We ran GW (G0W0 from HSE06) on Hg3Te2S in Cmc21 and found that its calculated direct gap Eg^dir is 0.13 eV, its renormalisation factor Z at the valence-band maximum is 0.74 and its quasiparticle residue at the bottom of the conduction band is 0.76.

When La3Si2O8F in C2/c, No. 15 is calculated with DFT (r2SCAN), the √⟨u_a²⟩ of O at 298 K is 0.096 Å, the square root of the b-axis mean-square displacement of O at 298 K is 0.089 Å, the u_rms,∥c(O, 298 K) is 0.088 Å, the √⟨u_a²⟩ of F at 298 K is 0.108 Å, the square root of the b-axis mean-square displacement of F at 298 K is 0.105 Å and the u_rms,∥c(F, 298 K) is 0.150 Å.

When K2Zn(SO4)2·6H2O in P21/c is calculated with DFT (r2SCAN), the bulk modulus B0 is 28 GPa.

When C9H7N7 in Pc, No. 7 is calculated with r2SCAN+rVV10, the shear modulus of elasticity is 7.2 GPa, the Young's modulus (Y) is 19.2 GPa, the ν is 0.33, the mass density is 1.65 g cm⁻³, the modulus of hydrostatic compression is 16.6 GPa and the elastic anisotropy index Aᵁ is 9.1.

We ran r2SCAN with HSE06 band edges on a nitrogen dopant on a germanium site (N_Ge) in Ge7Si25 in P1, No. 1 (1a site (0.87, 0.37, 0.75), most favorable growth conditions for the defect) (remark: further charges may be stable) and found that its midgap formation energy is 3.88 eV.

We ran HSE06+SOC on electrons in Mg(NO3)2·2H2O in P21/c and found that its maximum PF/τ at 300 K is 8.5 ×10¹⁰ W/(m K² s), its maximum PF/τ at 600 K is 14 ×10¹⁰ W/(m K² s) and its maximum PF/τ at 900 K is 15 ×10¹⁰ W/(m K² s).

When the (10-10) facet of Ca3STe2 in P6_3/mmc, No. 194 (film 11.0 angstroms in thickness) is calculated with optPBE-vdW (remark: doubtful: the cells may differ in a second way, such as a distortion that only some of them made, so their differences needn't come from the stated change), the valence band maximum below the vacuum level is 4.28 eV.

We ran DFT (r2SCAN) on LaGa3 in C2/m, No. 12 (remark: metallic, and in good metals electrons carry most of the heat) and found that its Pugh's ratio B/G is 1.43, its speed of longitudinal sound waves is 4.60 km/s, its shear sound velocity is 2.77 km/s, its average sound velocity is 3.06 km/s, its Debye temperature TD is 328 K and its theoretical minimum κL is 0.73 W/mK.

We ran DFT (r2SCAN) on Ni2CuAl3 in P4/mmm, No. 123 and found that its Re(ε) at 633 nm is 6.7 and its ε″(633 nm) is 19.

We ran r2SCAN+rVV10 on Cu2ZnSnTe2S2 in C2, No. 5 and found that its volume per atom is 23.6 Å3/atom.

When ScIrPtZn in F-43m, No. 216 is calculated with DFT (r2SCAN), the plasma energy ħω_p is 3.81 eV, the root-mean-square Fermi velocity is 5.99 ×10⁵ m/s and the ρλ is 23.0 ×10⁻¹⁶ Ω m².

When La4AsP2N in Cmcm, No. 63 is calculated with r2SCAN+rVV10, the calculated bandgap energy is 0.26 eV.

When LaMg8Ag4 in I4/mmm is calculated with DFT (r2SCAN), the La 5d PDOS at EF (states/eV/La atom) is 2.04, the La 4f PDOS at EF (states/eV/La atom) is 0.12 and the Ag 4d PDOS at EF (states/eV/Ag atom) is 0.048.

When Co11Ga in P4/mmm, No. 123 is calculated with DFT (r2SCAN), the formation energy is -0.01 eV/atom.

When the (11-20) facet of Ti4InSnC2 in P-6m2, No. 187 (film 7.8 angstroms in thickness) is calculated with DFT (r2SCAN), the workfunction is 3.55 eV.

We ran hybrid DFT (HSE06) on an aluminum dopant on a tin site (Al_Sn) in orthorhombic calcium stannate and found that its transition level ε(-/2+) measured from the VBM is 1.07 eV and its transition level ε(-/2+) measured down from the CBM is 3.12 eV.

We ran HSE06+SOC on an In0.1875Ga0.8125As0.9375P0.0625/Al0.6875Ga0.3125As0.6875P0.3125 heterostructure (substrate: GaAs(001)) and found that its CBO (Al0.6875Ga0.3125As0.6875P0.3125 relative to In0.1875Ga0.8125As0.9375P0.0625) is 0.265 eV, its VBO (In0.1875Ga0.8125As0.9375P0.0625 relative to Al0.6875Ga0.3125As0.6875P0.3125) is 0.526 eV, its calculated energy gap of In0.1875Ga0.8125As0.9375P0.0625 is 1.110 eV and its calculated energy gap of Al0.6875Ga0.3125As0.6875P0.3125 is 1.901 eV.

We ran hybrid DFT (HSE06) on BaGa(BO3)F2 in P6_3/m, No. 176 and found that its calculated direct gap Eg^dir is 7.65 eV.

When LuCuO3 in Pnma (at 300 K) is calculated with DFT (r2SCAN), the lattice thermal conductivity κL is 7.4 W/mK, the isotope-pure lattice thermal conductivity (LTC) is 7.5 W/mK, the κL at 100 nm grain size is 5.0 W/mK, the lattice thermal diffusivity is 2.5 mm²/s, the isochoric volumetric heat capacity is 2.99 MJ/(m³ K) and the heat-capacity-weighted relative anharmonic linewidth (% of phonon frequency) is 1.5.

We ran r2SCAN+U on BaCaVF6 in P-31c, No. 163 and found that its Vzz at the F nucleus is 3.60 ×10²¹ V/m² and its electric field gradient asymmetry η at the fluorine nucleus is 0.44.

When Nb3GaC2 in P6_3/mmc, No. 194 is calculated with OFR2, the DOS near EF (about ±0.4 eV) is 0.313 states/eV per atom.

When Ca4Ti4O11 in Pm, No. 6 is calculated with r2SCAN+U, the magnetic moment is 0.00 μ_B/atom.

When AgPdBr3 in P-1, No. 2 is calculated with r2SCAN+rVV10, the hole effective mass mh* at 15° to the [101] axis is 1.4 m_e, the hole effective mass mh* at 25° to the [10−1] axis is 4.3 m_e and the hole effective mass mh* at 12° from the b* axis is 4.5 m_e.

We ran DFT (r2SCAN) on PbZrO3 in P21/m (at 4 GPa) and found that its min. optical phonon freq. at Γ (imag. as negative) is 52.02 cm⁻¹, its relative permittivity εr (electronic contribution, averaged over directions) is 5.862 and its mean long-wavelength refractive index is 2.421. Measurements on PbZrO3 (Pbam) at ambient pressure find an electronic permittivity of 4.8 and a refractive index of 2.18 (at 589 nm, middle principal value).

We ran r2SCAN+U on LiV6O13 in C2/m, No. 12 and found that its volume magnetization μ0M is 0.26 T and its spin polarisation P(EF) is 100 %.

When the (11-21) surface of Sc2MoO6 in P321 is calculated with r2SCAN+rVV10, the E_surf is 1.15 J/m2.

We ran DFT (r2SCAN) on VBiO3 in Pm-3m, No. 221 (in the AlBiO3 lattice) and found that its calculated bandgap energy is 0.00 eV.

When a lead dopant on an arsenic site (Pb_As) in a sheet of SnAsTe3 (site fraction 1/7) is calculated with DFT-LDA (remark: doubtful: the cells may differ in a second way, such as a distortion that only some of them made, so their differences needn't come from the stated change), the workfunction is 5.17 eV.

We ran DFT (r2SCAN) on a zirconium dopant on a hafnium site neighboring an aluminum dopant on a hafnium site (Zr_Hf–Al_Hf) in m-hafnia and found that its E_rel (lowest found at r = 4.54 Å, q = -1, zero at the nearest pair) is 0.03 eV.

We ran DFT (r2SCAN) on Hf3Fe8Ge in R3m and found that its volume per atom is 14.0 Å3/atom.

We ran r2SCAN+U on Tl4CdPu3O12 in Im-3m, No. 229 and found that its modulus of the Pu atomic spin moment with SO coupling is 1.83 Bohr magnetons and its total spin mag. moment incl. SO coupling is 5.64 μB per formula unit.

When Li3PmHo2Te6 in C2/m, No. 12 is calculated with r2SCAN+rVV10 (remark: 4f levels left out), the calculated direct gap Eg^dir is 1.83 eV, the calculated band-gap energy (incl. SOC) is 0.89 eV and the calculated SOC-corrected minimum direct gap is 1.71 eV.